Simulation summary

At the DFT-LDA level, Rb₃KO₂ (rubidium potassium oxide) (space group P4̄m2, no. 115) shows a unit-cell volume of 135.3 Å³, a number of formula units Z of 1 and a volume per atom of 22.55 Å³.

According to PET-MAD-S 1.6 (machine-learned potential), Ti3Ge5As (space group C2) has a conventional cell volume of 285.4 Å³ and a number of formula units Z of 2.

At the r2SCAN+U level, CdNi₁₂O₁₆H₁₀F₄ (space group C2/m, no. 12) shows a volume of the unit cell of 762.8 Å³ and a number of formula units Z of 2.

At the GFN1-xTB (tight binding) level, Ga₂In₂PAs₃ (space group R3m, no. 160) shows a cell volume V (hexagonal axes) of 592.9 Å³, a number of formula units Z of 3 and a volume per atom of 24.71 Å³.